DFT results

| Crystal | Symmetry | Functional | Spectral width of the hyperbolic regime [eV] | avg. Im ε_inter for λ from 800 to 2500 nm |
|---|---|---|---|---|
| Sc5Mg2Pd2In | P4/mbm, No. 127 | r²SCAN | 0.00 | 34 |
| Y4Pd2Ag | R-3m, No. 166 | r²SCAN | 0.00 | 37 |
| Y2PdGa7 | P4mm, No. 99 | r²SCAN | 0.00 | 49 |
| Ca4Ni2Zn3 | C2/m, No. 12 | r²SCAN | 0.00 | 38 |
| Rh5SnAs | P4/mmm | r²SCAN | 0.00 | 48 |
| Mg2Rh3Sn2 | R-3m, No. 166 | r²SCAN | 0.00 | 20 |
| LaYAuZn | P4mm, No. 99 | r²SCAN | 0.00 | 42 |
| ScTe2 | Cmcm, No. 63 | r2SCAN+rVV10 | 0.70 | 2.7 |
| PtRh3Te8 | C2/m, No. 12 | r2SCAN+rVV10 | 0.00 | 24 |
| CoZn3 | P63/mmc, No. 194 | r²SCAN | 0.00 | 49 |
| Ba2SrZn3 | P4/mmm, No. 123 | r²SCAN | 0.00 | 27 |
| Ti6Sb2S | P-62m, No. 189 | r²SCAN | 0.00 | 40 |
| La6ScAg5 | Cmmm, No. 65 | r²SCAN | 0.00 | 46 |
| La2PTe | R3m, No. 160 | r2SCAN+rVV10 | 0.42 | 5.6 |
| Sr3Pd3In8 | Immm, No. 71 | r²SCAN | 0.00 | 33 |
| Y2Pt3AuSi4 | P-4m2, No. 115 | r²SCAN | 0.00 | 22 |